Simulation summary

According to r²SCAN+rVV10, perfluoropentacene (C22F14) has a mean Bader charge (C) of 0.42 e and a mean Bader charge (F) of -0.66 e.

At the r2SCAN level, Cs2PbF6 (cesium lead fluoride) in P-3m1, trigonal shows an energy above hull of 0.0 meV/atom, a cohesive energy of 3.71 eV/atom, a density of 5.45 g/cm³ and a formation energy with spin-orbit coupling of -2.624 eV/atom.

According to r²SCAN+rVV10, AsTeCl in P63mc, hexagonal has a density of 4.88 g/cm³, an energy above competing phases of 1 meV/atom and a cohesive energy of 2.70 eV/atom.

According to r2SCAN, CrMn2CuN (chromium manganese copper nitride) in P-4m2, tetragonal has a formation energy of -0.32 eV per atom.

At the r²SCAN+rVV10 level, MgCdTeSe in Cc, monoclinic shows a field gradient Vzz (Te) of -11.4 ×10²¹ V/m², a field gradient's asymmetry (Te) of 0.61, a field gradient Vzz (Se) of 7.10 ×10²¹ V/m² and a field gradient's asymmetry (Se) of 0.85.

According to r²SCAN with HSE06 band edges, the AlGaN2(0001)–HfN interface (remark: this method failed its lab check) has an electron barrier of 1.50 eV and a hole barrier of 2.69 eV.

At the r²SCAN with HSE06 band edges level, the V_Te defect in Nb3Sb2Te5 in I-43m, cubic (8c position, (x, y, z) = (0.34, 0.34, 0.34), growth chemical potentials minimizing the defect's E_form) shows a formation energy with Fermi level at valence band top (charge -4) of 6.95 eV.

According to r²SCAN+rVV10, CoPdTe4 (cobalt palladium telluride) in C2/m, monoclinic has an elastic constant (C44) of 50.0 GPa, an elastic constant (C55) of 30.2 GPa, an elastic constant (C66) of 17.3 GPa, an elastic constant (C15) of -14.7 GPa, an elastic constant (C25) of -7.2 GPa and an elastic constant (C35) of -19.0 GPa.